First-principles data

CuAlSnSe4 (I-4), Al antisite on the Sn site (Al_Sn)
functional: HSE
transition level ε(0/-1) measured from the VBM: 0.07 eV
transition level ε(0/-1) measured down from the CBM: 1.52 eV

C10H14Cu2I2N4Se2 (P21/c), H vacancy (V_H), reduced coordinates (0.42, 0.17, 0.08), position 4e
functional: HSE
remark: further charges may be stable
transition level ε(0/-1) measured from the VBM: 2.07 eV
transition level ε(0/-1) measured down from the CBM: 1.48 eV

Sr6TiO8 (Fm-3m), N on O's site, site 24e at 0.2 0 0
functional: r2SCAN with HSE06 band edges
remark: further charges may be stable
transition level ε(+3/0) measured from the VBM: 1.63 eV
transition level ε(+3/0) measured down from the CBM: 3.12 eV
transition level ε(0/-1) measured from the VBM: 1.91 eV
transition level ε(0/-1) measured down from the CBM: 2.84 eV

NbRhGe (F-43m), Ga on Ge's site
functional: r2SCAN with HSE06 band edges
transition level ε(0/-1) measured from the VBM: 0.01 eV
transition level ε(0/-1) measured down from the CBM: 1.34 eV

Ba4Sb6O19 (I23), substitutional Mo impurity at the Sb site (Mo_Sb)
functional: r2SCAN with HSE06 band edges
transition level ε(+1/0) measured from the VBM: 1.65 eV
transition level ε(+1/0) measured down from the CBM: 1.13 eV

V2WO8 (Cm), O vacancy (Vac_O), at (0.0, 0, 0.62), Wyckoff 2a
functional: HSE
remark: further charges may be stable
transition level ε(+2/+1) measured from the VBM: 1.95 eV
transition level ε(+2/+1) measured down from the CBM: 0.72 eV

Ni2Sc2O7 (Fd-3m), interstitial Sc
functional: HSE
transition level ε(+3/+2) measured from the VBM: 1.14 eV
transition level ε(+3/+2) measured down from the CBM: 0.86 eV

y-Y2Si2O7, substitutional F impurity at the O site (F_O), 4f site at (0.33, 0.08, 0.59)
functional: HSE
remark: further charges may be stable
transition level ε(+1/-1) measured from the VBM: 5.17 eV
transition level ε(+1/-1) measured down from the CBM: 1.90 eV

rock-salt BaTe (Fm-3m), Sb on Te's site
functional: HSE
transition level ε(+3/+1) measured from the VBM: 0.13 eV
transition level ε(+3/+1) measured down from the CBM: 2.17 eV
transition level ε(+1/0) measured from the VBM: 0.32 eV
transition level ε(+1/0) measured down from the CBM: 1.98 eV
transition level ε(0/-1) measured from the VBM: 1.00 eV
transition level ε(0/-1) measured down from the CBM: 1.30 eV

CuMg2AlSe4 (I-42m), substitutional Si impurity at the Al site (Si_Al)
functional: HSE
remark: further charges may be stable
transition level ε(+1/-1) measured from the VBM: 2.27 eV
transition level ε(+1/-1) measured down from the CBM: 0.44 eV

ordered Ca3BiAs0.5P0.5 (P21/c), Bi antisite on the P site (Bi_P)
functional: r2SCAN+rVV10 with HSE06 band edges
transition level ε(+1/0) measured from the VBM: 0.18 eV
transition level ε(+1/0) measured down from the CBM: 1.19 eV

α-quartz SiO2 (P3221), Ga–Ga complex (Ga_Si–Ga_Si)
functional: r²SCAN
transition level ε(0/-1) measured from the VBM: 0.57 eV
transition level ε(-1/-2) measured from the VBM: 2.50 eV

Cu2ZnSnSe3S (P1), Mg on Cu's site, site 1a at 0 0 0
functional: r2SCAN with HSE06 band edges
transition level ε(+1/0) measured from the VBM: 0.90 eV
transition level ε(+1/0) measured down from the CBM: 0.01 eV

AlN, Si–vacancy complex (Si_Al–V_Al)
functional: r²SCAN
transition level ε(+2/+1) measured from the VBM: -0.33 eV
transition level ε(+1/0) measured from the VBM: 0.76 eV
transition level ε(0/-1) measured from the VBM: 1.56 eV
transition level ε(-1/-2) measured from the VBM: 1.93 eV

rutile GeO2 (P42/mnm), As–vacancy complex (As_Ge–V_Ge)
functional: r²SCAN
remark: the host may rearrange around As_Ge–v_Ge(0); As_Ge–v_Ge can rearrange into a lower defect
transition level ε(0/-2) measured from the VBM: 0.46 eV

diamond cubic Si (Fd-3m), N on Si's site next to S on Si's site
functional: HSE
transition level ε(+1/0) measured from the VBM: 1.05 eV
transition level ε(+1/0) measured down from the CBM: 0.09 eV

ordered Ga0.75Al0.25P (P-43m), P antisite on the Al site (P_Al)
functional: DD-RSH-CAM
transition level ε(+2/+1) measured from the VBM: 1.36 eV
transition level ε(+2/+1) measured down from the CBM: 1.02 eV
transition level ε(+1/0) measured from the VBM: 1.45 eV
transition level ε(+1/0) measured down from the CBM: 0.93 eV
transition level ε(0/-1) measured from the VBM: 2.28 eV
transition level ε(0/-1) measured down from the CBM: 0.10 eV

melt-quenched amorphous ZrO2, Ti at an interstitial site (Ti_i), arithmetic mean over sites
functional: r²SCAN
remark: the same calculation in HSE06 failed its lab check; a learned potential made the glass
transition level ε(+4/+3) measured from the VBM: 2.28 eV
transition level ε(+3/+2) measured from the VBM: 2.98 eV
transition level ε(+2/+1) measured from the VBM: 3.45 eV
transition level ε(+1/0) measured from the VBM: 3.65 eV
transition level ε(+2/0) measured from the VBM: 3.55 eV

BaAg2GeSe4 (I222), substitutional K impurity at the Ba site (K_Ba)
functional: HSE
transition level ε(0/-1) measured from the VBM: 0.04 eV
transition level ε(0/-1) measured down from the CBM: 0.89 eV

Ca2ScSbO6 (P21/c), substitutional F impurity at the O site (F_O), reduced coordinates (0.16, 0.03, 0.26), position 4e
functional: r2SCAN with HSE06 band edges
transition level ε(+1/-1) measured from the VBM: 4.32 eV
transition level ε(+1/-1) measured down from the CBM: 1.46 eV

melt-quenched amorphous Y2O3, substitutional Mo impurity at the Y site (Mo_Y), arithmetic mean over sites
functional: HSE
remark: this method failed its lab check; a learned potential made the glass
transition level ε(0/-1) measured from the VBM: 4.33 eV
transition level ε(0/-1) measured down from the CBM: 0.86 eV

β-Ga2O3, Li–H complex (Li_Ga–H_i)
functional: PBE0
remark: the host may rearrange around Li_Ga–H_i(+2)
transition level ε(+2/+1) measured from the VBM: 1.01 eV

Rb2Mg5As4 (Cmcm), As vacancy (V_As), 8f site at (0, 0.27, 0.1)
functional: DD-RSH-CAM
transition level ε(+3/+2) measured from the VBM: 0.22 eV
transition level ε(+3/+2) measured down from the CBM: 2.20 eV
transition level ε(+2/+1) measured from the VBM: 0.61 eV
transition level ε(+2/+1) measured down from the CBM: 1.81 eV
transition level ε(+1/0) measured from the VBM: 2.00 eV
transition level ε(+1/0) measured down from the CBM: 0.42 eV

TiSnO3 (P21/m), H at an interstitial site (H_i)
functional: r2SCAN+rVV10 with HSE06 band edges
remark: further charges may be stable
transition level ε(+1/0) measured from the VBM: 2.16 eV
transition level ε(+1/0) measured down from the CBM: 0.93 eV
transition level ε(0/-1) measured from the VBM: 2.19 eV
transition level ε(0/-1) measured down from the CBM: 0.89 eV

tetragonal Er2Ge2O7, substitutional Sb impurity at the Ge site (Sb_Ge)
functional: DD-RSH-CAM
remark: 4f levels left out
transition level ε(+1/0) measured from the VBM: 5.33 eV
transition level ε(+1/0) measured down from the CBM: 2.22 eV
transition level ε(0/-1) measured from the VBM: 5.37 eV
transition level ε(0/-1) measured down from the CBM: 2.19 eV

Cu2CdSnTe4 (I-42m), substitutional Li impurity at the Cd site (Li_Cd)
functional: r2SCAN+rVV10 with HSE06 band edges
transition level ε(0/-1) measured from the VBM: 0.04 eV
transition level ε(0/-1) measured down from the CBM: 0.67 eV

BaSr2F6 (I4/mmm), substitutional Li impurity at the Sr site (Li_Sr)
functional: r2SCAN with HSE06 band edges
remark: further charges may be stable
transition level ε(0/-1) measured from the VBM: 2.75 eV
transition level ε(0/-1) measured down from the CBM: 5.91 eV

Lu2O2(O2) (C2/m), substitutional F impurity at the O site (F_O), Wyckoff position 4i (0.15, 0, 0.85)
functional: HSE
transition level ε(+1/-1) measured from the VBM: 2.01 eV
transition level ε(+1/-1) measured down from the CBM: 3.91 eV

Cu4Zr7S16 (R3m), interstitial H
functional: DD-RSH-CAM
transition level ε(+1/0) measured from the VBM: 1.32 eV
transition level ε(+1/0) measured down from the CBM: 0.00 eV

SiSe2 (I-42d), substitutional F impurity at the Se site (F_Se)
functional: HSE
transition level ε(+1/0) measured from the VBM: 1.54 eV
transition level ε(+1/0) measured down from the CBM: 1.73 eV
transition level ε(0/-1) measured from the VBM: 1.99 eV
transition level ε(0/-1) measured down from the CBM: 1.28 eV

Cu2CdGeTe3S (Cm), N on S's site
functional: r2SCAN+rVV10 with HSE06 band edges
transition level ε(0/-1) measured from the VBM: 0.03 eV
transition level ε(0/-1) measured down from the CBM: 0.73 eV

AuGaS2 (Cc), interstitial Au
functional: DD-RSH-CAM
transition level ε(+1/-1) measured from the VBM: 1.94 eV
transition level ε(+1/-1) measured down from the CBM: 0.66 eV
transition level ε(-1/-3) measured from the VBM: 2.56 eV
transition level ε(-1/-3) measured down from the CBM: 0.04 eV